DFT results

ordered Zr₀.₅Ti₁.₅Pt₂InSb [C2] by HSE => Pt-site bond length averaged over the 8 nearest neighbours 2.695 Å